Simulation summary

We ran PBEsol+DMFT on V2MoS5Te (P3m1) and found that its linear specific heat coefficient γ is 40.149 mJ/(mol K²).
We ran r2SCAN meta-GGA on YIrC₂ (Amm2) and found that its energy above the hull (EAH) is 96 meV per atom, its cohesive energy E_c is 7.00 eV per atom, its density of states at the Fermi energy is 0.23 per eV per atom, its band value of the electronic specific heat coefficient is 2.12 mJ/(mol K²), its density is 9.34 g/cm3 and its formation enthalpy with spin-orbit coupling is -0.380 eV per atom.
We ran r2SCAN meta-GGA on Rh₂GeSb (Pmc2₁) and found that its energy above the hull (EAH) is 15 meV per atom, its cohesive energy E_c is 4.88 eV per atom, its density of states at the Fermi energy is 0.15 per eV per atom, its band value of the electronic specific heat coefficient is 1.40 mJ/(mol K²), its density is 9.76 g/cm3 and its formation enthalpy with spin-orbit coupling is -0.549 eV per atom.
When Ca₃Rh₆P₅ (Pmmn) is calculated with r2SCAN meta-GGA, the energy above the hull (EAH) is 54 meV per atom, the cohesive energy E_c is 5.04 eV per atom, the density of states at the Fermi energy is 0.50 per eV per atom, the band value of the electronic specific heat coefficient is 16.5 mJ/(mol K²) and the density is 6.49 g/cm3.
We ran r2SCAN meta-GGA on Cu₉Au₂Ge (P4/mmm) and found that its energy above the hull (EAH) is 16 meV per atom, its cohesive energy E_c is 3.83 eV per atom, its density of states at the Fermi energy is 0.30 per eV per atom, its band value of the electronic specific heat coefficient is 8.4 mJ/(mol K²), its density is 11.21 g/cm3 and its formation enthalpy with spin-orbit coupling is -0.020 eV per atom.
When BaAuGa₂Ge (P4mm) is calculated with r2SCAN meta-GGA, the energy above the hull (EAH) is 36 meV per atom, the cohesive energy E_c is 3.55 eV per atom, the density of states at the Fermi energy is 0.36 per eV per atom, the band value of the electronic specific heat coefficient is 4.25 mJ/(mol K²), the density is 8.00 g/cm3 and the formation enthalpy with spin-orbit coupling is -0.558 eV per atom.
We ran r2SCAN meta-GGA on La3Fe2Ga9 (Immm) and found that its energy above the hull (EAH) is 111 meV per atom, its cohesive energy E_c is 3.82 eV per atom, its density of states at the Fermi energy is 0.41 per eV per atom, its band value of the electronic specific heat coefficient is 13.6 mJ/(mol K²) and its density is 7.01 g/cm3.
We ran r2SCAN meta-GGA on Ti₆ON (P3̄1c) and found that its energy above the hull (EAH) is 15 meV per atom, its cohesive energy E_c is 5.77 eV per atom, its density of states at the Fermi energy is 0.68 per eV per atom, its band value of the electronic specific heat coefficient is 12.80 mJ/(mol K²) and its density is 4.82 g/cm3.
We ran r2SCAN+rVV10 on La₅AsTe₅ (C2/m) and found that its energy above the hull (EAH) is 39 meV per atom, its cohesive energy E_c is 5.19 eV per atom, its density of states at the Fermi energy is 0.39 per eV per atom, its band value of the electronic specific heat coefficient is 10.1 mJ/(mol K²), its density is 5.97 g/cm3 and its formation enthalpy with spin-orbit coupling is -1.842 eV per atom.
We ran r2SCAN meta-GGA on Ca₄InSi₃ (Pmm2) and found that its energy above the hull (EAH) is 32 meV per atom, its cohesive energy E_c is 3.66 eV per atom, its density of states at the Fermi energy is 0.18 per eV per atom, its band value of the electronic specific heat coefficient is 3.44 mJ/(mol K²) and its density is 2.91 g/cm3.
We ran r2SCAN meta-GGA on YO₂ (P1̄) and found that its S_vib at 50 K is 3.6 J/(mol K), its S_vib at 100 K is 15.3 J/(mol K), its S_vib at 200 K is 41.4 J/(mol K), its S_vib at 298 K is 63.3 J/(mol K), its S_vib at 600 K is 109.2 J/(mol K) and its S_vib at 1000 K is 145.8 J/(mol K).
When Ca₂IrB₁₀ (Pbam) is calculated with r2SCAN meta-GGA, the energy above the hull (EAH) is 57 meV per atom, the cohesive energy E_c is 6.11 eV per atom, the density of states at the Fermi energy is 0.17 per eV per atom, the band value of the electronic specific heat coefficient is 5.1 mJ/(mol K²), the density is 4.63 g/cm3 and the formation enthalpy with spin-orbit coupling is -0.477 eV per atom.